| formula | system | functional | remark | ΔφBn, doped minus clean interface [eV] |
|---|---|---|---|---|
| substitutional Mo on the Ti site at the C49-TiSi2(010)/Si(001) interface | sheet concentration of 1.69×10¹⁴ atoms/cm² | r2SCAN | an idealized interface; this method failed its lab check | -0.01 |
| CoSi2(110) contact to Si(110) with arsenic substituted for silicon at the interface | sheet concentration of 1.59×10¹⁴ atoms/cm² | r2SCAN | an idealized interface; this method failed its lab check | -0.15 |